DFT (r2SCAN) run on ScRu3B4 (No. 63) (remark: metallic, and in good metals electrons carry most of the heat) finished: Pugh's ductility index (B/G) = 1.65, compressional wave velocity = 7.99 km s⁻¹, transverse speed of sound = 4.62 km s⁻¹, mean acoustic wave velocity = 5.13 km s⁻¹, Debye characteristic temperature = 698 K, κ_min = 2.0 W/mK
DFT (r2SCAN) run on BaSrZn4 (No. 71) (remark: metallic, and in good metals electrons carry most of the heat) finished: Pugh's ductility index (B/G) = 2.74, compressional wave velocity = 3.22 km s⁻¹, transverse speed of sound = 1.59 km s⁻¹, mean acoustic wave velocity = 1.79 km s⁻¹, Debye characteristic temperature = 178 K, κ_min = 0.40 W/mK
r²SCAN+rVV10 run on ReH7C2O5 (No. 2) finished: Pugh's ductility index (B/G) = 1.85, compressional wave velocity = 3.02 km s⁻¹, transverse speed of sound = 1.69 km s⁻¹, mean acoustic wave velocity = 1.88 km s⁻¹, Debye characteristic temperature = 271 K, κ_min = 0.83 W/mK
DFT (r2SCAN) run on ZrPdCuSi2 (No. 119) (remark: metallic, and in good metals electrons carry most of the heat) finished: Pugh's ductility index (B/G) = 2.11, compressional wave velocity = 6.21 km s⁻¹, transverse speed of sound = 3.34 km s⁻¹, mean acoustic wave velocity = 3.73 km s⁻¹, Debye characteristic temperature = 451 K, κ_min = 1.2 W/mK
DFT (r2SCAN) run on Ba5Ga5Ge (No. 187) (remark: metallic, and in good metals electrons carry most of the heat) finished: Pugh's ductility index (B/G) = 1.62, compressional wave velocity = 3.28 km s⁻¹, transverse speed of sound = 1.90 km s⁻¹, mean acoustic wave velocity = 2.11 km s⁻¹, Debye characteristic temperature = 202 K, κ_min = 0.41 W/mK
DFT (r2SCAN) run on SrPt2Zn2 (I4/mmm) (remark: metallic, and in good metals electrons carry most of the heat) finished: Pugh's ductility index (B/G) = 3.58, compressional wave velocity = 3.66 km s⁻¹, transverse speed of sound = 1.65 km s⁻¹, mean acoustic wave velocity = 1.86 km s⁻¹, Debye characteristic temperature = 205 K, κ_min = 0.53 W/mK
DFT (r2SCAN) run on Hf2ZrC3 (Pnma) (remark: metallic, and in good metals electrons carry most of the heat) finished: Pugh's ductility index (B/G) = 1.28, compressional wave velocity = 6.81 km s⁻¹, transverse speed of sound = 4.21 km s⁻¹, mean acoustic wave velocity = 4.64 km s⁻¹, Debye characteristic temperature = 593 K, κ_min = 1.6 W/mK
DFT (r2SCAN) run on Zr4PN2S (P-6m2) (remark: metallic, and in good metals electrons carry most of the heat) finished: Pugh's ductility index (B/G) = 1.70, compressional wave velocity = 7.24 km s⁻¹, transverse speed of sound = 4.15 km s⁻¹, mean acoustic wave velocity = 4.61 km s⁻¹, Debye characteristic temperature = 556 K, κ_min = 1.4 W/mK
DFT (r2SCAN) run on MgPd5In4 (No. 123) (remark: metallic, and in good metals electrons carry most of the heat) finished: Pugh's ductility index (B/G) = 3.65, compressional wave velocity = 4.19 km s⁻¹, transverse speed of sound = 1.88 km s⁻¹, mean acoustic wave velocity = 2.12 km s⁻¹, Debye characteristic temperature = 244 K, κ_min = 0.66 W/mK
DFT (r2SCAN) run on La2MgNi2Al3 (No. 8) (remark: metallic, and in good metals electrons carry most of the heat) finished: Pugh's ductility index (B/G) = 2.14, compressional wave velocity = 4.60 km s⁻¹, transverse speed of sound = 2.47 km s⁻¹, mean acoustic wave velocity = 2.76 km s⁻¹, Debye characteristic temperature = 301 K, κ_min = 0.71 W/mK
r²SCAN+rVV10 run on C18H20Ag2N4O6S2 (No. 2) finished: Pugh's ductility index (B/G) = 2.31, compressional wave velocity = 3.39 km s⁻¹, transverse speed of sound = 1.78 km s⁻¹, mean acoustic wave velocity = 1.99 km s⁻¹, Debye characteristic temperature = 277 K, κ_min = 0.84 W/mK
DFT (r2SCAN) run on MnCoAl2 (No. 139) (remark: metallic, and in good metals electrons carry most of the heat) finished: Pugh's ductility index (B/G) = 1.67, compressional wave velocity = 6.74 km s⁻¹, transverse speed of sound = 3.89 km s⁻¹, mean acoustic wave velocity = 4.32 km s⁻¹, Debye characteristic temperature = 553 K, κ_min = 1.5 W/mK
DFT (r2SCAN) run on MgF2 (Pa-3) finished: Pugh's ductility index (B/G) = 1.83, compressional wave velocity = 7.62 km s⁻¹, transverse speed of sound = 4.28 km s⁻¹, mean acoustic wave velocity = 4.77 km s⁻¹, Debye characteristic temperature = 658 K, κ_min = 1.9 W/mK; vs measured: MgF2 (rutile, P42/mnm): longitudinal speed of sound = 7.4 km/s (polycrystal), transverse speed of sound = 4.14 km/s (polycrystal); MgF2 (tetragonal, P42/mnm): Debye temperature = 535 K (single crystal)
DFT (r2SCAN) run on La3Pd4In7 (C2/m) (remark: metallic, and in good metals electrons carry most of the heat) finished: Pugh's ductility index (B/G) = 3.33, compressional wave velocity = 3.70 km s⁻¹, transverse speed of sound = 1.72 km s⁻¹, mean acoustic wave velocity = 1.93 km s⁻¹, Debye characteristic temperature = 202 K, κ_min = 0.49 W/mK
DFT (r2SCAN) run on YBiO4 (No. 14) finished: Pugh's ductility index (B/G) = 2.22, compressional wave velocity = 5.21 km s⁻¹, transverse speed of sound = 2.76 km s⁻¹, mean acoustic wave velocity = 3.09 km s⁻¹, Debye characteristic temperature = 387 K, κ_min = 1.1 W/mK
DFT (r2SCAN) run on KHoP4O12 (C2/c) finished: Pugh's ductility index (B/G) = 1.18, compressional wave velocity = 4.78 km s⁻¹, transverse speed of sound = 3.01 km s⁻¹, mean acoustic wave velocity = 3.32 km s⁻¹, Debye characteristic temperature = 421 K, κ_min = 1.1 W/mK
r²SCAN+rVV10 run on BiS2 (No. 12) finished: Pugh's ductility index (B/G) = 2.13, compressional wave velocity = 2.71 km s⁻¹, transverse speed of sound = 1.46 km s⁻¹, mean acoustic wave velocity = 1.63 km s⁻¹, Debye characteristic temperature = 162 K, κ_min = 0.35 W/mK
DFT (r2SCAN) run on NiCo2Te4 (No. 227) (remark: metallic, and in good metals electrons carry most of the heat) finished: Pugh's ductility index (B/G) = 2.09, compressional wave velocity = 4.39 km s⁻¹, transverse speed of sound = 2.37 km s⁻¹, mean acoustic wave velocity = 2.65 km s⁻¹, Debye characteristic temperature = 286 K, κ_min = 0.67 W/mK
DFT (r2SCAN) run on TiPtIn2 (Cmcm) (remark: metallic, and in good metals electrons carry most of the heat) finished: Pugh's ductility index (B/G) = 3.45, compressional wave velocity = 3.70 km s⁻¹, transverse speed of sound = 1.69 km s⁻¹, mean acoustic wave velocity = 1.91 km s⁻¹, Debye characteristic temperature = 210 K, κ_min = 0.54 W/mK
r²SCAN+rVV10 run on α-LiBNH5 finished: Pugh's ductility index (B/G) = 1.83, compressional wave velocity = 5.87 km s⁻¹, transverse speed of sound = 3.30 km s⁻¹, mean acoustic wave velocity = 3.67 km s⁻¹, Debye characteristic temperature = 564 K, κ_min = 1.8 W/mK
DFT (r2SCAN) run on TaRu3 (No. 194) (remark: metallic, and in good metals electrons carry most of the heat) finished: Pugh's ductility index (B/G) = 3.20, compressional wave velocity = 5.51 km s⁻¹, transverse speed of sound = 2.59 km s⁻¹, mean acoustic wave velocity = 2.91 km s⁻¹, Debye characteristic temperature = 355 K, κ_min = 1.0 W/mK
DFT (r2SCAN) run on Cs2H2P2O7 (No. 15) finished: Pugh's ductility index (B/G) = 2.50, compressional wave velocity = 3.27 km s⁻¹, transverse speed of sound = 1.67 km s⁻¹, mean acoustic wave velocity = 1.87 km s⁻¹, Debye characteristic temperature = 222 K, κ_min = 0.58 W/mK
DFT (r2SCAN) run on FePd5Cu4 (No. 123) (remark: metallic, and in good metals electrons carry most of the heat) finished: Pugh's ductility index (B/G) = 3.54, compressional wave velocity = 4.80 km s⁻¹, transverse speed of sound = 2.17 km s⁻¹, mean acoustic wave velocity = 2.45 km s⁻¹, Debye characteristic temperature = 307 K, κ_min = 0.90 W/mK
DFT (r2SCAN) run on TiNi3-type ThPd3 (P63/mmc) (remark: metallic, and in good metals electrons carry most of the heat) finished: Pugh's ductility index (B/G) = 2.82, compressional wave velocity = 4.22 km s⁻¹, transverse speed of sound = 2.07 km s⁻¹, mean acoustic wave velocity = 2.33 km s⁻¹, Debye characteristic temperature = 262 K, κ_min = 0.66 W/mK